Computed values

| Crystal | Case | Method | Remark | Result |
|---|---|---|---|---|
| NaCl | Schottky pair, rock-salt | r2SCAN | - | formation energy in the dilute limit (unbound, fully charged defects) 2.27 eV |
| glassy O0.6667Ge0.3333 | indium replacing germanium (InGe), site-averaged, E_F at the VBM, chemical potentials from tetragonal In and elemental Ge | r2SCAN | the same calculation in HSE06 failed its lab check; a learned potential made the glass | formation energy for q = 0 2.71 eV; formation energy for q = -1 3.78 eV |
| amorphous Zr2Al2O7 | interstitial O, mean over sites, Fermi level at the valence band's top, against O2 molecules | r2SCAN | the same calculation in HSE06 failed its lab check; a learned potential made the glass | formation energy for q = +1 0.28 eV; formation energy for q = 0 0.44 eV; formation energy for q = -1 1.74 eV; formation energy for q = -2 2.83 eV |
| glassy O0.6667Hf0.3333 | chlorine replacing oxygen (ClO), average over sites, Fermi level at the valence band maximum, referenced to the Cl2 and O2 molecules | HSE06 | this method failed its lab check; a learned potential made the glass; the carrier often lies away from the defect | formation energy for q = 0 4.52 eV; formation energy for q = -1 9.19 eV |
| glassy N-Si (42.9 at.% Si, balance N) | interstitial silver (Ag_i), site-averaged, E_F at VBM, μ_Ag from fcc Ag | r2SCAN | the same calculation in HSE06 failed its lab check in oxides; a learned potential made the glass | formation energy for q = +2 0.89 eV; formation energy for q = +1 0.40 eV; formation energy for q = 0 2.42 eV; formation energy for q = -1 4.09 eV |
| glassy O0.6Zn0.2Sn0.2 | germanium replacing zinc (GeZn), mean across sites, Fermi energy at the valence band edge, with elemental germanium and hcp zinc as reference phases | r2SCAN | the same calculation in HSE06 failed its lab check; a learned potential made the glass | formation energy for q = +2 -2.76 eV; formation energy for q = 0 0.87 eV |
| glassy O0.6Ga0.4 | boron replacing gallium (BGa), mean over sites, Fermi level at the valence band's top, against α-rhombohedral B and α-Ga | r2SCAN | the same calculation in HSE06 failed its lab check; a learned potential made the glass | formation energy for q = +1 -0.59 eV; formation energy for q = 0 -0.44 eV |
| glassy O0.6667Zr0.3333 | interstitial silver (Ag_i), site-averaged, E_F at VBM, μ_Ag from fcc Ag | r2SCAN | the same calculation in HSE06 failed its lab check; a learned potential made the glass | formation energy for q = +2 -1.24 eV; formation energy for q = +1 -0.82 eV; formation energy for q = 0 2.63 eV; formation energy for q = -1 5.81 eV |
| amorphous Nb2O5 | interstitial Ni, mean over sites, Fermi level at the valence band's top, against fcc Ni | r2SCAN | the same calculation in HSE06 failed its lab check; a learned potential made the glass | formation energy for q = +3 -4.86 eV; formation energy for q = +2 -4.04 eV; formation energy for q = +1 -1.40 eV; formation energy for q = 0 1.81 eV |
| glassy O0.5714Al0.2857Mg0.1429 | nitrogen replacing oxygen (NO), average over sites, Fermi level at the valence band maximum, referenced to the N2 and O2 molecules | r2SCAN | the same calculation in HSE06 failed its lab check; a learned potential made the glass | formation energy for q = +1 4.99 eV; formation energy for q = 0 5.52 eV; formation energy for q = -1 6.67 eV |
| glassy Al0.5N0.5 | carbon replacing nitrogen (CN), site-averaged, E_F at VBM, referenced to graphite and molecular N2 | r2SCAN | the same calculation in HSE06 failed its lab check in oxides; a learned potential made the glass | formation energy for q = +2 3.65 eV; formation energy for q = +1 3.79 eV; formation energy for q = 0 4.45 eV; formation energy for q = -1 5.38 eV |
| glassy O0.6667Sn0.3333 | phosphorus replacing tin (PSn), ⟨E_f⟩ over sites, E_F = 0 relative to VBM, elemental references b-P (black) and gray Sn | r2SCAN | the same calculation in HSE06 failed its lab check; a learned potential made the glass | formation energy for q = +1 -2.65 eV |